When Ca$_2$Ni$_6$BP (space group #166) is calculated with r²SCAN, the unscreened intraband plasma energy is 2.51 eV, the energy of the lowest-lying plasmon is 14.63 eV, the plasmonic FOM (−Re ε/Im ε) at 633 nm is 0.34, the solar absorptance α$_s$ (opaque) is 39 %, the visible transmittance T$_{vis}$ at a film thickness of 10 nm is 33 % and the width of the hyperbolic frequency range is 0.00 eV.
When Zr$_4$InN (space group #10) is calculated with r²SCAN, the unscreened intraband plasma energy is 2.25 eV, the lowest bare plasma energy over all polarisations is 1.80 eV, the plasmonic FOM (−Re ε/Im ε) at 633 nm is 0.03, the solar absorptance α$_s$ (opaque) is 44 %, the visible transmittance T$_{vis}$ at a film thickness of 10 nm is 26 % and the ⟨ε$_2$^inter⟩ (800–2500 nm) is 39.
When VMoIrSi (space group F-43m) is calculated with r²SCAN, the unscreened intraband plasma energy is 2.73 eV, the energy of the lowest-lying plasmon is 21.28 eV, the solar absorptance α$_s$ (opaque) is 42 %, the visible transmittance T$_{vis}$ at a film thickness of 10 nm is 8 % and the ⟨ε$_2$^inter⟩ (800–2500 nm) is 15.
When Hf$_2$Zr$_3$TiN$_6$ (space group #12) is calculated with r²SCAN, the unscreened intraband plasma energy is 7.03 eV, the lowest bare plasma energy over all polarisations is 6.89 eV, the energy of the lowest-lying plasmon is 3.27 eV, the transparency bandwidth above the plasmon resonance is 0.00 eV, the plasmonic FOM (−Re ε/Im ε) at 633 nm is 4.3 and the solar absorptance α$_s$ (opaque) is 16 %.
We ran r²SCAN on Sc$_4$NiRh$_2$Ag (space group #166) and found that its unscreened intraband plasma energy is 4.93 eV, its energy of the lowest-lying plasmon is 12.40 eV, its plasmonic FOM (−Re ε/Im ε) at 633 nm is 0.44, its solar absorptance α$_s$ (opaque) is 40 %, its visible transmittance T$_{vis}$ at a film thickness of 10 nm is 51 % and its width of the hyperbolic frequency range is 0.00 eV.
When LaRhCu (space group #187) is calculated with r²SCAN, the unscreened intraband plasma energy is 3.66 eV, the lowest bare plasma energy over all polarisations is 3.08 eV, the energy of the lowest-lying plasmon is 9.30 eV, the solar absorptance α$_s$ (opaque) is 44 %, the visible transmittance T$_{vis}$ at a film thickness of 10 nm is 18 % and the width of the hyperbolic frequency range is 0.00 eV.
We ran r²SCAN on Ca$_2$Pd$_6$BiSb (space group #12) and found that its unscreened intraband plasma energy is 3.74 eV, its lowest bare plasma energy over all polarisations is 2.86 eV, its energy of the lowest-lying plasmon is 10.39 eV, its plasmonic FOM (−Re ε/Im ε) at 633 nm is 0.41, its solar absorptance α$_s$ (opaque) is 41 % and its visible transmittance T$_{vis}$ at a film thickness of 10 nm is 28 %.
When RhPt$_7$ (space group #225) is calculated with r²SCAN, the unscreened intraband plasma energy is 7.51 eV, the plasmonic FOM (−Re ε/Im ε) at 633 nm is 1.0, the solar absorptance α$_s$ (opaque) is 20 %, the visible transmittance T$_{vis}$ at a film thickness of 10 nm is 16 % and the ⟨ε$_2$^inter⟩ (800–2500 nm) is 55.
We ran r²SCAN on In2Ga3Sn2 (space group P-1) and found that its unscreened intraband plasma energy is 6.02 eV, its lowest bare plasma energy over all polarisations is 4.83 eV, its energy of the lowest-lying plasmon is 12.75 eV, its plasmonic FOM (−Re ε/Im ε) at 633 nm is 1.1, its solar absorptance α$_s$ (opaque) is 20 % and its visible transmittance T$_{vis}$ at a film thickness of 10 nm is 12 %.
When NaYB$_{12}$ (space group #225) is calculated with r²SCAN, the unscreened intraband plasma energy is 1.58 eV, the energy of the lowest-lying plasmon is 0.51 eV, the onset of interband transitions is 2.19 eV, the transparency bandwidth above the plasmon resonance is 1.68 eV, the solar absorptance α$_s$ (opaque) is 72 % and the visible transmittance T$_{vis}$ at a film thickness of 10 nm is 58 %.
We ran r²SCAN on Ag$_4$AuSb (space group #6) and found that its unscreened intraband plasma energy is 5.90 eV, its lowest bare plasma energy over all polarisations is 5.29 eV, its energy of the lowest-lying plasmon is 9.37 eV, its plasmonic FOM (−Re ε/Im ε) at 633 nm is 0.93, its solar absorptance α$_s$ (opaque) is 28 % and its visible transmittance T$_{vis}$ at a film thickness of 10 nm is 28 %.
When YbNiGe (space group #62) is calculated with r²SCAN, the unscreened intraband plasma energy is 2.95 eV, the lowest bare plasma energy over all polarisations is 2.24 eV, the energy of the lowest-lying plasmon is 15.64 eV, the solar absorptance α$_s$ (opaque) is 45 %, the visible transmittance T$_{vis}$ at a film thickness of 10 nm is 32 % and the width of the hyperbolic frequency range is 0.00 eV.
We ran r²SCAN on Sc$_4$Ir$_2$Pd (space group #166) and found that its unscreened intraband plasma energy is 4.10 eV, its energy of the lowest-lying plasmon is 11.26 eV, its solar absorptance α$_s$ (opaque) is 47 %, its visible transmittance T$_{vis}$ at a film thickness of 10 nm is 26 %, its width of the hyperbolic frequency range is 0.00 eV and its ⟨ε$_2$^inter⟩ (800–2500 nm) is 23.
We ran r²SCAN on Zr$_6$PtAs$_2$ (space group #189) and found that its unscreened intraband plasma energy is 3.24 eV, its lowest bare plasma energy over all polarisations is 2.25 eV, its energy of the lowest-lying plasmon is 17.91 eV, its plasmonic FOM (−Re ε/Im ε) at 633 nm is 0.07, its solar absorptance α$_s$ (opaque) is 42 % and its visible transmittance T$_{vis}$ at a film thickness of 10 nm is 21 %.
When Sr$_2$Cu$_3$Ge (space group #69) is calculated with r²SCAN, the unscreened intraband plasma energy is 3.38 eV, the lowest bare plasma energy over all polarisations is 1.11 eV, the energy of the lowest-lying plasmon is 11.49 eV, the plasmonic FOM (−Re ε/Im ε) at 633 nm is 0.82, the solar absorptance α$_s$ (opaque) is 39 % and the visible transmittance T$_{vis}$ at a film thickness of 10 nm is 40 %.
We ran r²SCAN on PtGe (platinum monogermanide) (space group #12) and found that its unscreened intraband plasma energy is 5.72 eV, its lowest bare plasma energy over all polarisations is 5.44 eV, its energy of the lowest-lying plasmon is 18.96 eV, its solar absorptance α$_s$ (opaque) is 42 %, its visible transmittance T$_{vis}$ at a film thickness of 10 nm is 21 % and its width of the hyperbolic frequency range is 0.00 eV.
We ran r2SCAN+rVV10 on C$_{12}$H$_{16}$AuS$_8$ (space group #1) and found that its unscreened intraband plasma energy is 1.15 eV, its lowest bare plasma energy over all polarisations is 0.61 eV, its energy of the lowest-lying plasmon is 0.80 eV, its transparency bandwidth above the plasmon resonance is 1.48 eV, its solar absorptance α$_s$ (opaque) is 86 % and its visible transmittance T$_{vis}$ at a film thickness of 10 nm is 91 %.
When Y2S (space group P-3m1) is calculated with r2SCAN+rVV10, the unscreened intraband plasma energy is 1.75 eV, the lowest bare plasma energy over all polarisations is 1.44 eV, the energy of the lowest-lying plasmon is 13.08 eV, the plasmonic FOM (−Re ε/Im ε) at 633 nm is 0.29, the solar absorptance α$_s$ (opaque) is 47 % and the visible transmittance T$_{vis}$ at a film thickness of 10 nm is 41 %.
We ran r²SCAN on Y2Pt9Al16 (space group Immm) and found that its unscreened intraband plasma energy is 4.03 eV, its lowest bare plasma energy over all polarisations is 2.17 eV, its energy of the lowest-lying plasmon is 17.58 eV, its plasmonic FOM (−Re ε/Im ε) at 633 nm is 0.12, its solar absorptance α$_s$ (opaque) is 42 % and its visible transmittance T$_{vis}$ at a film thickness of 10 nm is 30 %.
We ran r2SCAN+rVV10 on Ba$_2$Ag$_4$GeBi$_3$ (space group #115) and found that its unscreened intraband plasma energy is 3.55 eV, its lowest bare plasma energy over all polarisations is 2.29 eV, its energy of the lowest-lying plasmon is 10.87 eV, its solar absorptance α$_s$ (opaque) is 48 %, its visible transmittance T$_{vis}$ at a film thickness of 10 nm is 34 % and its width of the hyperbolic frequency range is 0.01 eV.
We ran r²SCAN on Sc$_5$ZrGa$_6$ (space group #65) and found that its unscreened intraband plasma energy is 3.48 eV, its lowest bare plasma energy over all polarisations is 3.28 eV, its energy of the lowest-lying plasmon is 14.62 eV, its plasmonic FOM (−Re ε/Im ε) at 633 nm is 0.09, its solar absorptance α$_s$ (opaque) is 41 % and its visible transmittance T$_{vis}$ at a film thickness of 10 nm is 19 %.
We ran r2SCAN+rVV10 on In$_2$SnBi (space group #99) and found that its unscreened intraband plasma energy is 7.50 eV, its lowest bare plasma energy over all polarisations is 6.46 eV, its energy of the lowest-lying plasmon is 12.12 eV, its plasmonic FOM (−Re ε/Im ε) at 633 nm is 1.3, its solar absorptance α$_s$ (opaque) is 14 % and its visible transmittance T$_{vis}$ at a film thickness of 10 nm is 11 %.
We ran r2SCAN+rVV10 on Au$_3$SnBi$_2$ (space group #63) and found that its unscreened intraband plasma energy is 5.91 eV, its lowest bare plasma energy over all polarisations is 5.73 eV, its energy of the lowest-lying plasmon is 11.21 eV, its plasmonic FOM (−Re ε/Im ε) at 633 nm is 0.73, its solar absorptance α$_s$ (opaque) is 25 % and its visible transmittance T$_{vis}$ at a film thickness of 10 nm is 23 %.
When Li3Pt2Si (space group I41/amd) is calculated with r²SCAN, the unscreened intraband plasma energy is 4.82 eV, the lowest bare plasma energy over all polarisations is 3.73 eV, the energy of the lowest-lying plasmon is 13.30 eV, the plasmonic FOM (−Re ε/Im ε) at 633 nm is 0.56, the solar absorptance α$_s$ (opaque) is 35 % and the visible transmittance T$_{vis}$ at a film thickness of 10 nm is 32 %.